First-principles data

r2SCAN run on Th-Rh compound ThRh₂ (#194) finished: density = 12.81 g/cm³, energy above competing phases = 16 meV/atom, cohesive energy = 6.44 eV/atom, states at Fermi level = 0.23 per eV per atom
r2SCAN run on K-Sc-Pt compound KScPt₂ (#166) finished: density = 7.56 g/cm³, cohesive energy = 4.60 eV/atom, states at Fermi level = 0.09 per eV per atom
r2SCAN+U run on sodium ferrate(V) (#31) finished: density = 3.14 g/cm³
r2SCAN run on Li-Mn-Sn compound LiMn₆Sn₆ (#191) finished: density = 7.00 g/cm³, energy above competing phases = 17 meV/atom, cohesive energy = 3.20 eV/atom, states at Fermi level = 0.42 per eV per atom
r2SCAN run on antimony sulphoiodide (#19) finished: density = 4.08 g/cm³, cohesive energy = 2.56 eV/atom; vs lab value: SbSI (Pnma): density 5.33 g/cm³ (308 K, X-ray)
r2SCAN run on Cr₃O₈ (chromium oxide) (#2) finished: density = 3.14 g/cm³, cohesive energy = 4.80 eV/atom
r2SCAN run on Hf₂ZnC (hafnium zinc carbide) (#63) finished: density = 11.53 g/cm³, cohesive energy = 6.14 eV/atom, states at Fermi level = 0.36 per eV per atom
r2SCAN run on SrAu₂O₂ (strontium gold oxide) (#141) finished: density = 9.73 g/cm³, energy above competing phases = 158 meV/atom, cohesive energy = 4.10 eV/atom
PBE run on Be₅P₄N₁₀ (#8) finished: density = 3.18 g/cm³, energy above competing phases = 33 meV/atom, cohesive energy = 5.32 eV/atom
r2SCAN run on Y-Pb compound YPb (#123) finished: density = 8.78 g/cm³, energy above competing phases = 112 meV/atom, cohesive energy = 4.05 eV/atom, states at Fermi level = 0.51 per eV per atom
PBEsol run on Ti2MoCN2 (P3m1) finished: density = 6.659 g/cm³, mean distance to the nearest neighbour = 2.101 Å, lattice constant a = 2.996 Å, lattice constant c = 7.435 Å, mean distance from the Mo site to its 6 nearest neighbours = 2.167 Å
r2SCAN+rVV10 run on Ba₂HfSe₄ (barium hafnium selenide) (#139) finished: density = 5.93 g/cm³, energy above competing phases = 40 meV/atom, cohesive energy = 5.18 eV/atom
r2SCAN run on VOs2 (Pnma) finished: density = 17.17 g/cm³, cohesive energy = 7.10 eV/atom, states at Fermi level = 0.595 per eV per atom
r2SCAN run on BaCeAg₂O₄ (barium cerium silver oxide) (#12) finished: density = 5.81 g/cm³, energy above competing phases = 49 meV/atom, cohesive energy = 5.05 eV/atom
PBEsol run on ZrPtH (zirconium platinum hydride) (#129) finished: density = 12.22 g/cm³, states at Fermi level = 0.30 per eV per atom
PBEsol run on Ac₂MgHfO₆ (actinium magnesium hafnium oxide) (#14) finished: density = 9.28 g/cm³
r2SCAN+U run on YCr2O6 (P-31m) finished: density = 4.72 g/cm³, energy above competing phases = 99 meV/atom, states at Fermi level = 0.28 per eV per atom
PBEsol run on CsAu₄P₄ (cesium gold phosphide) (#119) finished: density = 8.22 g/cm³, states at Fermi level = 0.18 per eV per atom
r2SCAN run on Ge₃(BO₃)N₃ (#176) finished: density = 4.27 g/cm³, cohesive energy = 5.18 eV/atom
r2SCAN+rVV10 run on Tl2PtS2 (Cmc21) finished: density = 9.10 g/cm³, energy above competing phases = 46 meV/atom, cohesive energy = 3.82 eV/atom
r2SCAN run on Ba-Al compound Ba₄Al₅ (#164) finished: density = 3.96 g/cm³, energy above competing phases = 28 meV/atom, cohesive energy = 3.16 eV/atom, states at Fermi level = 0.72 per eV per atom; vs lab value: Ba4Al5 (P63/mmc): density 3.88 g/cm³ (single crystal, measured density)
r2SCAN run on K-Ca compound KCa₉ (#166) finished: density = 1.47 g/cm³, cohesive energy = 1.94 eV/atom
PBEsol run on B1 lead monosulfide, input structure: Pmmn, No. 59 finished: density = 7.729 g/cm³, mean distance to the nearest neighbour = 2.951 Å, lattice constant a = 5.902 Å, shortest distance from Pb to another atom = 2.951 Å; vs lab value: density 7.6 g/cm³ (cubic, 298 K), a = 5.93 Å (rock salt, 298 K)
r2SCAN run on sodium hexafluorobismuthate (#225) finished: density = 3.69 g/cm³, energy above competing phases = 12 meV/atom, cohesive energy = 3.41 eV/atom